Simulation summary

Formula & Space group & Method & Remark & Result \\
\hline
Ti$_2$RuNiBi$_2$ & I$\bar{4}$2d & DFT (PBEsol) & - & unit cell volume 455.2 Å³; number of atoms in the cell 24; volume per atom 18.96 Å³ \\
D022 VNi3 & I4/mmm & revPBE & - & volume of the unit cell 91.52 Å³; number of formula units Z 2 \\
PrMg$_5$Bi$_4$ & P$\bar{3}$m1 & r2SCAN meta-GGA & - & unit cell volume 292.2 Å³; number of atoms in the cell 10 \\
TiBeP & Pnma & r2SCAN meta-GGA & - & cell volume (12 atoms) 142.3 Å³ \\
Co$_3$Al$_2$Se$_6$ & R3 & HSE06 hybrid DFT & - & unit cell volume (hexagonal axes) 799.2 Å³; number of atoms in the cell 33; volume per atom 24.22 Å³ \\
Cs$_2$HgZnF$_6$ & Fm$\bar{3}$m & r²SCAN+rVV10 & - & cell volume V 664.0 Å³; number of formula units Z 4 \\
MnAuSn & F-43m & r2SCAN meta-GGA & - & unit cell volume 255.8 Å³; number of atoms in the cell 12 \\
Ta$_4$MgC$_2$As & P$\bar{6}$m2 & DFT (PBEsol) & - & volume of the unit cell 117.9 Å³; number of formula units Z 1 \\
TaS & P6$_3$/mmc & HSEsol & - & unit cell volume 59.04 Å³; number of formula units Z 2 \\
ordered Sn$_{0.75}$Ge$_{0.75}$Si$_{1.5}$N$_4$ & P1 & DFT (PBEsol) & - & unit cell volume 344.7 Å³; number of atoms in the cell 28; volume per atom 12.31 Å³ \\
CaH$_2$ & P4$_2$/mnm & HSE06 hybrid DFT & - & unit cell volume (6 atoms) 94.56 Å³ \\
Cs$_4$Ge(P$_2$Se$_6$)$_2$ & Pca2$_1$ & DFT (PBEsol) & it relaxed far from the starting structure & conventional cell volume 2674 Å³; number of atoms in the cell 84; volume per atom 31.83 Å³ \\
Mg$_2$Ga$_2$O$_5$ & R3m & HSE12 & - & conventional cell volume (hexagonal axes, Z = 3) 290.8 Å³ \\
1T-SnSe2 & P-3m1 & r²SCAN+rVV10 & - & unit cell volume (Z = 1) 79.15 Å³ \\
Ga$_2$Al$_2$TeSe$_5$ & P1 & PET-OMat-S (machine-learned potential) & - & volume of the conventional unit cell 270.9 Å³; number of formula units Z 1 \\
Ga$_4$BP$_5$ & I$\bar{4}$ & PET-MAD-S 1.6 (machine-learned potential) & - & unit cell volume (Z = 2) 363.0 Å³; volume per atom 18.15 Å³ \\